Computed values

formula	space group	functional	result
monoclinic Cu₂SiS₃	-	r2SCAN	percent change in lattice parameter a per 1% change in volume 0.34; percentage b-axis strain at 1% volumetric strain 0.32; percent c-axis strain at 1% volumetric strain 0.34
AgInTeSe	I2₁2₁2₁	r2SCAN+rVV10	percent change in lattice parameter a per 1% change in volume 0.39; percentage b-axis strain at 1% volumetric strain 0.25; percent c-axis strain at 1% volumetric strain 0.36
Cu₃AsS₄	I4̄2m	r2SCAN	percent change in lattice parameter a per 1% change in volume 0.34; percent c-axis strain at 1% volumetric strain 0.33
langasite-type Sr₃Fe₃NbSi₂O₁₄	-	r2SCAN+U	percent change in lattice parameter a per 1% change in volume 0.40; percent c-axis strain at 1% volumetric strain 0.20
BaLaAlO₄	P2₁2₁2₁	r2SCAN	percent change in lattice parameter a per 1% change in volume 0.34; percentage b-axis strain at 1% volumetric strain 0.36; percent c-axis strain at 1% volumetric strain 0.30
hexagonal dilithium peroxide	-	r2SCAN	percent change in lattice parameter a per 1% change in volume 0.32; percent c-axis strain at 1% volumetric strain 0.37
SmRh₄B₄	P4₂/nmc	r2SCAN	percent change in lattice parameter a per 1% change in volume 0.33; percent c-axis strain at 1% volumetric strain 0.35
TaNiP	Pnma	r2SCAN	percent change in lattice parameter a per 1% change in volume 0.34; percentage b-axis strain at 1% volumetric strain 0.28; percent c-axis strain at 1% volumetric strain 0.38
GaAl3O6	R-3	r2SCAN	percent change in lattice parameter a per 1% change in volume 0.32; percent c-axis strain at 1% volumetric strain 0.36
ErRhSi	Pnma	r2SCAN	percent change in lattice parameter a per 1% change in volume 0.32; percentage b-axis strain at 1% volumetric strain 0.27; percent c-axis strain at 1% volumetric strain 0.41
RuP	Pnma	r2SCAN	percent change in lattice parameter a per 1% change in volume 0.32; percentage b-axis strain at 1% volumetric strain 0.42; percent c-axis strain at 1% volumetric strain 0.26
Sc4As3Te	Cmmm	r2SCAN	percent change in lattice parameter a per 1% change in volume 0.33; percentage b-axis strain at 1% volumetric strain 0.34; percent c-axis strain at 1% volumetric strain 0.33
SrRh₂Ge₂	I4/mmm	r2SCAN	percent change in lattice parameter a per 1% change in volume 0.18; percent c-axis strain at 1% volumetric strain 0.64
LaAu	Pnma	r2SCAN	percent change in lattice parameter a per 1% change in volume 0.46; percentage b-axis strain at 1% volumetric strain 0.32; percent c-axis strain at 1% volumetric strain 0.21
Cu3PSe4	I-42m	r2SCAN	percent change in lattice parameter a per 1% change in volume 0.34; percent c-axis strain at 1% volumetric strain 0.33
PrIr₂B₂	Fddd	r2SCAN	percent change in lattice parameter a per 1% change in volume 0.40; percentage b-axis strain at 1% volumetric strain 0.28; percent c-axis strain at 1% volumetric strain 0.32